Calculated properties

Formula & Space group & Method & Result \\
\hline
Ag2PbGeS4 & Ama2 & HSE06 & volume of the unit cell (Z = 4) 749.1 Å³ \\
cobalt nickel silicide Co$_{2}$Ni$_{3}$Si$_{10}$ & R$\bar{3}$m & PBEsol & unit cell volume (hexagonal axes) 572.5 Å³; number of atoms in the cell 45 \\
nickel cobalt germanide Ni$_{2}$CoGe & F$\bar{4}$3m & r2SCAN & unit cell volume 175.5 Å³; number of formula units Z 4 \\
lead hafnium niobium oxide Pb$_{3}$HfNb$_{2}$O$_{9}$ & Cmmm & MACE-MPA-0 (machine-learned potential) & volume of the conventional unit cell 422.7 Å³; number of formula units Z 2; volume per atom 14.09 Å³ \\
Ca2CrO4 & Pnma & r2SCAN+U & cell volume V 403.8 Å³; number of formula units Z 4 \\
Bi2O2S & Pnnm & r2SCAN & conventional cell volume (Z = 2) 180.6 Å³ \\
RbNa(IO$_{3}$)$_{2}$ & R3 & r2SCAN & cell volume V (hexagonal axes) 530.1 Å³; number of formula units Z 3; volume per atom 17.67 Å³ \\
α-Sn & Fd$\bar{3}$m & PBE & cell volume 294.7 Å³; number of atoms in the cell 8; volume per atom 36.84 Å³ \\